Computed values

DD-RSH-CAM gives tetragonal Cs2CdGeO4 (#82) a computed bandgap energy of 5.78 eV. DFT-r2SCAN gives Ga4NAs2Bi (I-42m) (remark: doubtful: the gap is so narrow that the bands may be crossed or inverted) a computed bandgap energy of 0.07 eV. DFT-PBEsol predicts that CdSnZn2Te4 (I-4) has a computed bandgap energy of 0.29 eV. r²SCAN+rVV10+SOC predicts that Cr2Ir (Cmcm) (+3.38% shear strain between [100] and [010]) has a computed bandgap energy of 0.00 eV. GW (G₀W₀@r²SCAN) gives orthorhombic Al5O3N3 (#25) a computed bandgap energy of 6.27 eV. DFT-HSE06 predicts that tetragonal Ba2Au7In (#115) has a computed bandgap energy of 0.00 eV. HISS predicts that rhombohedral NiCoO2 (#166) has a computed bandgap energy of 0.00 eV. HSE12 gives SbAlB2P4 (P3m1) (on the lattice of GaAlB2P4) a computed bandgap energy of 0.00 eV.